{"compound": "BiGa₄Au₃Sr₂", "space_group": "P-4m2", "method": "r²SCAN", "ε1 at 633 nm": -7.4, "ε″(633 nm)": 18}
{"compound": "Cs2NaCaBr5", "space_group": "Cmc21", "method": "HSE", "computed minimum direct band gap [eV]": 5.36, "computed Eg^SOC [eV]": 5.20, "computed SOC-corrected minimum direct gap [eV]": 5.20}
{"compound": "TaLuO₄", "space_group": "I4₁/a", "system": "substitutional Ti impurity at the Ta site", "method": "r²SCAN with HSE06 band edges", "remark": "further charges may be stable", "number of unpaired electrons per defect of charge +1": 0.00, "number of unpaired electrons per defect of charge -1": 0.00, "number of unpaired electrons per defect of charge -2": 1}
{"compound": "α-SnSe", "space_group": "Pnma", "method": "r²SCAN0", "modulus of elasticity in shear (isotropic) [GPa]": 17.2, "Young's modulus (isotropic average) [GPa]": 41.4, "aggregate Poisson's ratio": 0.206, "elastic tensor component C11 [GPa]": 37.5, "elastic tensor component C12 [GPa]": 9.3, "elastic tensor component C13 [GPa]": 9.0, "experiment": "shear modulus 9.7 GPa (ultrasonic pulse echo), Young's modulus 26.4 GPa (ultrasonic pulse echo), Poisson's ratio 0.22 (α)"}
{"compound": "OsLu₃", "space_group": "Pnma", "method": "r²SCAN", "computed Eg^SOC [eV]": 0.00}
{"compound": "K2MgPuS4", "space_group": "P2/m", "method": "r²SCAN", "ΔE_hull [meV atom⁻¹]": 27, "crystal binding energy relative to isolated atoms [eV per atom]": 4.01, "density ρ [g cm⁻³]": 3.98, "spin-orbit-corrected formation energy per atom [eV per atom]": -1.706}
{"compound": "MgInAlSe4", "space_group": "I-4", "method": "r²SCAN+rVV10", "mean phonon frequency ⟨ω⟩ for Mg atoms [cm^-1]": 247, "mean phonon frequency ⟨ω⟩ for In atoms [cm^-1]": 126, "mean phonon frequency ⟨ω⟩ for Al atoms [cm^-1]": 316, "mean phonon frequency ⟨ω⟩ for Se atoms [cm^-1]": 143}
{"compound": "Al₃NiY₃", "space_group": "C2/m", "method": "r²SCAN", "N_4d(EF) of Y in states/(eV·Y atom)": 0.92, "N_3d(EF) of Ni in states/(eV·Ni atom)": 0.48, "N_3p(EF) of Al in states/(eV·Al atom)": 0.40}
{"compound": "Pm-3m HoTl(110) on Fm-3m SrO(100), fit 2", "method": "r²SCAN+rVV10 with HSE06 band edges", "remark": "this method failed a lab check: a barrier's change between two metals on one substrate; 4f levels left out", "electron injection barrier [eV]": -0.0893, "hole injection barrier [eV]": 4.86}
{"compound": "Ba2Mg2SnSi", "space_group": "P4mm", "method": "r²SCAN", "L*": 76, "CIE a*": 0.00, "yellowness (b*)": 3, "chroma in the CIE L*a*b* colour space": 3}
{"compound": "BiO₂", "space_group": "C2/c", "system": "negative charge carriers (e⁻)", "method": "HSE06+SOC", "Seebeck coefficient S at T = 900 K and doping concentration 1e+18 cm⁻³ [uV/K]": -663, "Seebeck coefficient S at T = 900 K and doping concentration 1e+19 cm⁻³ [uV/K]": -465, "Seebeck coefficient S at T = 900 K and doping concentration 1e+20 cm⁻³ [uV/K]": -270, "Seebeck coefficient S at T = 900 K and doping concentration 1e+21 cm⁻³ [uV/K]": -97}
{"compound": "AlPt₂LaSi", "space_group": "P4/nmm", "method": "r²SCAN", "mean atoms-in-molecules (AIM) charge on La [e]": 1.64, "mean atoms-in-molecules (AIM) charge on Pt [e]": -2.07, "mean atoms-in-molecules (AIM) charge on Al [e]": 1.76, "mean atoms-in-molecules (AIM) charge on Si [e]": 0.74}